First-principles data

Y2IrC2 (No. 139)
functional: r²SCAN+rVV10
calculated bandgap energy: 0.00 eV

TiVCu3In3 (P4mm)
functional: SevenNet-0 (machine-learned potential)
remark: doubtful: it relaxed to a cell whose proportions differ from the given one's by over 8%
frequency of the lowest Γ-point optical mode (negative values denote imaginary frequencies): 42.77 cm-1

BiBO3 (bismuth orthoborate) (No. 155)
functional: r²SCAN+rVV10
D_calc: 6.83 g/cm³
signed distance to the hull of all other phases (positive above): 56 meV/atom
E_coh: 5.43 eV per atom

Li2CuGaP2 (No. 115)
functional: G0W0 with the Wannier-Mott model (from r²SCAN)
lowest direct excitonic transition energy from G₀W₀ and the Bethe–Salpeter equation: 1.27 eV

AlB2-type holmium diboride
functional: r²SCAN
D_calc: 8.68 g/cm³
density of states at the Fermi level: 0.28 per eV per atom
measured: density 8.72 g/cm³ (hexagonal)

Cd3Se2Te (P3m1), +3% biaxial strain in the (0001) plane, other dimensions held
functional: PBEsol
total energy per atom referenced to zero strain: 17.12 meV/atom
average in-plane stress (tensile positive): 2.848 GPa

GeBi2Te4 (No. 166), atomically thin sheet, 2 layers
functional: LDA
cleavage energy E_cl: 0.29 J/m^2

K2NiSb2 (No. 65)
functional: r²SCAN
D_calc: 4.19 g/cm³
E_coh: 2.62 eV per atom
density of states at the Fermi level: 0.522 per eV per atom